Calculated properties

[r²SCAN+rVV10] CaSbTe2F (P4/nmm), antimony-121 Mössbauer spectra: isomer shift at Sb nuclei (InSb standard) = -4.92 mm/s, antimony electric field gradient (EFG) asymmetry parameter = 0.00
[r²SCAN+rVV10] La6Sb2AsSe3 (C2/m), 121Sb Mössbauer spectrum: isomer shift at Sb nuclei (InSb standard) = 1.17 mm/s, Sb quadrupole coupling constant = -0.67 mm/s, antimony electric field gradient (V_zz) = 1.52 ×10²¹ V/m², antimony electric field gradient (EFG) asymmetry parameter = 0.10
[r²SCAN] MgTiNi2Sb2 (I-42d), antimony-121 Mössbauer spectra: isomer shift at Sb nuclei (InSb standard) = 2.51 mm/s, Sb quadrupole coupling constant = 1.55 mm/s, antimony electric field gradient (V_zz) = -3.54 ×10²¹ V/m², antimony electric field gradient (EFG) asymmetry parameter = 0.65
[r²SCAN+rVV10] Ba2SrSb2 (P4/mbm), 121Sb Mössbauer spectrum: isomer shift at Sb nuclei (InSb standard) = 0.99 mm/s, Sb quadrupole coupling constant = 4.63 mm/s, antimony electric field gradient (V_zz) = -10.6 ×10²¹ V/m², antimony electric field gradient (EFG) asymmetry parameter = 0.16
[r²SCAN] Sr2CoSbO6 (P21/c), antimony-121 Mössbauer spectra: isomer shift at Sb nuclei (InSb standard) = 8.06 mm/s, Sb quadrupole coupling constant = -3.47 mm/s, antimony electric field gradient (V_zz) = 7.92 ×10²¹ V/m², antimony electric field gradient (EFG) asymmetry parameter = 0.06
[r²SCAN] TaPd9Sb2 (P4/mmm), antimony-121 Mössbauer spectra: isomer shift at Sb nuclei (InSb standard) = 0.96 mm/s, Sb quadrupole coupling constant = 0.20 mm/s
[r²SCAN+rVV10] InSbSe3 (Cmc21), 121Sb Mössbauer spectrum: isomer shift at Sb nuclei (InSb standard) = -6.63 mm/s, Sb quadrupole coupling constant = 2.19 mm/s, antimony electric field gradient (V_zz) = -4.99 ×10²¹ V/m², antimony electric field gradient (EFG) asymmetry parameter = 0.32
[r²SCAN] Au3Sb2 (C2/c), antimony-121 Mössbauer spectra: isomer shift at Sb nuclei (InSb standard) = -1.59 mm/s, Sb quadrupole coupling constant = 3.88 mm/s, antimony electric field gradient (V_zz) = 8.84 ×10²¹ V/m², antimony electric field gradient (EFG) asymmetry parameter = 0.98